Computed values

DFT (PBEsol) predicts that AlCaMg (P-62m) has a volume of the conventional unit cell (Z = 3) of 225.4 Å³.
DFT (PBEsol) predicts that half-Heusler NiSbYb has a volume of the conventional unit cell (12 atoms) of 245.5 Å³.
r2SCAN meta-GGA gives O48RuW7Y16 (P1) a volume of the conventional unit cell of 933.8 Å³ and a number of formula units Z of 1.
r2SCAN meta-GGA gives BeCsP (Cmcm) a volume of the conventional unit cell (Z = 4) of 466.3 Å³.
r2SCAN+U+rVV10 gives BiCoGeO5 (P21/c) a volume of the conventional unit cell of 378.6 Å³ and a number of formula units Z of 4.
r2SCAN meta-GGA predicts that HfMgO6Sm2 (P21/c) has a volume of the conventional unit cell (Z = 2) of 250.2 Å³ and a volume per atom of 12.51 Å³.
r2SCAN meta-GGA predicts that FO3TeY (P21/m) has a volume of the conventional unit cell of 211.8 Å³ and a number of atoms in the cell of 12.
r2SCAN meta-GGA gives Y2Ge2O7 (yttrium digermanate) (P21/c) a volume of the conventional unit cell (22 atoms) of 306.5 Å³.
PET-OMat-S (machine-learned potential) gives In6PSb5 (Pmm2) a volume of the conventional unit cell of 416.2 Å³ and a number of atoms in the cell of 12.
SevenNet-0+D3(BJ) (machine-learned potential) gives cinnabar cadmium(II) telluride (P3121) a volume of the conventional unit cell of 184.1 Å³ and a number of atoms in the cell of 6.
r2SCAN+D3(BJ) gives SnSSe (C2/m) a volume of the conventional unit cell (24 atoms) of 593.5 Å³ and a volume per atom of 24.73 Å³.
DFT (PBEsol) predicts that SSe5Sn6 (P-62m) has a volume of the conventional unit cell (12 atoms) of 313.2 Å³ and a volume per atom of 26.10 Å³.